PET-MAD, harmonic, at constant volume, on a structure that the potential relaxed and DFT didn't run on BaCaSn2Sb4 in P21/m finished: lattice specific heat Cv at 298 K (harmonic phonons, ML potential) = 195.2 J/(mol K)
PET-MAD, harmonic, at constant volume, on a structure that the potential relaxed and DFT didn't run on CuIn2Si2N5 in Cmc21 finished: lattice specific heat Cv at 298 K (harmonic phonons, ML potential) = 168 J/(mol K)
PET-MAD, harmonic, at constant volume, on a structure that the potential relaxed and DFT didn't run on PdIn2Se4 in P4/mcc finished: lattice specific heat Cv at 298 K (harmonic phonons, ML potential) = 167.3 J/(mol K)
a learned potential, harmonic, at constant volume, on a structure that the potential relaxed and DFT didn't run on Ni8Co3Sn(PO4)8 in P1 finished: lattice specific heat Cv at 298 K (harmonic phonons, ML potential) = 868 J/(mol K)
a learned potential, harmonic, at constant volume, without any electrons' part, on a structure that the potential relaxed and DFT didn't run on Ho2MgGeO6 in P21/c finished: lattice specific heat Cv at 298 K (harmonic phonons, ML potential) = 188 J/(mol K)
PET-MAD, harmonic, at constant volume, on a structure that the potential relaxed and DFT didn't run on W2RuC in P63/mmc finished: lattice specific heat Cv at 298 K (harmonic phonons, ML potential) = 84.4 J/(mol K)
PET-MAD, harmonic, at constant volume, on a structure that the potential relaxed and DFT didn't run on LaAg3Sb2 in P-3m1 finished: lattice specific heat Cv at 298 K (harmonic phonons, ML potential) = 147.0 J/(mol K)
PET-MAD, harmonic, at constant volume, on a structure that the potential relaxed and DFT didn't run on MoGa2Si in C2/c finished: lattice specific heat Cv at 298 K (harmonic phonons, ML potential) = 90.8 J/(mol K)
PET-OMat, harmonic, at constant volume, on a structure that the potential relaxed and DFT didn't run on BaNi2HfO6 in C2/m finished: lattice specific heat Cv at 298 K (harmonic phonons, ML potential) = 206 J/(mol K)
PET-MAD, harmonic, at constant volume, on a structure that the potential relaxed and DFT didn't run on Y2Cu2MgS5 in C2/m finished: lattice specific heat Cv at 298 K (harmonic phonons, ML potential) = 230 J/(mol K)
a learned potential, harmonic, at constant volume, without any electrons' part, on a structure that the potential relaxed and DFT didn't run on Sc2GeSe in R-3m finished: lattice specific heat Cv at 298 K (harmonic phonons, ML potential) = 93.2 J/(mol K)
a learned potential, harmonic, at constant volume, without any electrons' part, on a structure that the potential relaxed and DFT didn't run on Li2Lu2Y4N7 in R-3m finished: lattice specific heat Cv at 298 K (harmonic phonons, ML potential) = 302 J/(mol K)
PET-MAD, harmonic, at constant volume, on a structure that the potential relaxed and DFT didn't run on Ca3RuInP4 in Cmc21 finished: lattice specific heat Cv at 298 K (harmonic phonons, ML potential) = 205.2 J/(mol K)
PET-MAD, harmonic, at constant volume, on a structure that the potential relaxed and DFT didn't run on CuGa3O5 in P21/m finished: lattice specific heat Cv at 298 K (harmonic phonons, ML potential) = 169.2 J/(mol K)
a learned potential, harmonic, at constant volume, without any electrons' part, on a structure that the potential relaxed and DFT didn't run on germanium(IV) oxide (GeO2) in I-43m finished: lattice specific heat Cv at 298 K (harmonic phonons, ML potential) = 51.3 J/(mol K) [lab value: GeO2 (hexagonal, P3121): heat capacity 52.1 J/(mol K)]
a learned potential, harmonic, at constant volume, without any electrons' part, on a structure that the potential relaxed and DFT didn't run on Hf3Sn in I4/mmm finished: lattice specific heat Cv at 298 K (harmonic phonons, ML potential) = 97.2 J/(mol K)
a learned potential, harmonic, at constant volume, without any electrons' part, on a structure that the potential relaxed and DFT didn't run on BaPr3Cu4 in Pmmm, element: Ba finished: lattice specific heat Cv at 298 K (harmonic phonons, ML potential) = 194.4 J/(mol K)
PET-OMat, harmonic, at constant volume, on a structure that the potential relaxed and DFT didn't run on ferric fluoride (FeF3) in P6322 finished: lattice specific heat Cv at 298 K (harmonic phonons, ML potential) = 83.6 J/(mol K) [lab value: FeF3 (D0_12, R-3c): heat capacity 91 J/(mol K) (298 K)]
a learned potential, harmonic, at constant volume, without any electrons' part, on a structure that the potential relaxed and DFT didn't run on V5O12 in P21/c finished: lattice specific heat Cv at 298 K (harmonic phonons, ML potential) = 308 J/(mol K)
a learned potential, harmonic, at constant volume, on a structure that the potential relaxed and DFT didn't run on NaMnVO4 in R-3 finished: lattice specific heat Cv at 298 K (harmonic phonons, ML potential) = 135.8 J/(mol K)
PET-MAD, harmonic, at constant volume, on a structure that the potential relaxed and DFT didn't run on PdGa2O5 in C2/m finished: lattice specific heat Cv at 298 K (harmonic phonons, ML potential) = 146.4 J/(mol K)
PET-MAD, harmonic, at constant volume, on a structure that the potential relaxed and DFT didn't run on Ti2Ni3As4 in P21/m finished: lattice specific heat Cv at 298 K (harmonic phonons, ML potential) = 208.8 J/(mol K)
PET-OMat, harmonic, at constant volume, on a structure that the potential relaxed and DFT didn't run on Sr3Nb2CS4 in C2/c finished: lattice specific heat Cv at 298 K (harmonic phonons, ML potential) = 224 J/(mol K)
PET-MAD, harmonic, at constant volume, on a structure that the potential relaxed and DFT didn't run on LaZr3N5 in Cmcm finished: lattice specific heat Cv at 298 K (harmonic phonons, ML potential) = 177.3 J/(mol K)